Simulation summary

HSE06 hybrid DFT predicts that Tl3AgMn2Br9 (P-3m1) has a magnitude of the largest Mn magnetic moment within atomic spheres of 4.37 μB and a magnitude of the largest Ag magnetic moment within atomic spheres of 0.13 μB. HSE06 hybrid DFT predicts that ZnGeN<sub>2</sub> (zinc germanium nitride) (P2<sub>1</sub>/c, #14) has a calculated minimum direct energy gap of 3.03 eV and a bandgap calculated with spin–orbit coupling (SOC) of 3.03 eV. As measured, ZnGeN2 (Pna21) has a band gap of 3.4 eV (photoluminescence). r2SCAN+rVV10 gives S2O6I2F2 (P212121) a S 3p PDOS per atom integrated over occupied states of 1.3, a normalized first moment of the occupied S 3p projected density of states about the VBM of -7.00 eV, an I 5p PDOS per atom integrated over occupied states of 4.3, a normalized first moment of the occupied I 5p projected density of states about the VBM of -1.88 eV, an O 2p PDOS per atom integrated over occupied states of 4.8 and a normalized first moment of the occupied O 2p projected density of states about the VBM of -3.68 eV. r2SCAN meta-GGA predicts that ScPdPtGa (F-43m, #216) has a lightness in the CIE L*a*b* color space of 73, an a* coordinate in CIELAB color space of 14, a b* coordinate in CIELAB colour space of 14 and a CIELAB chroma C* of 20.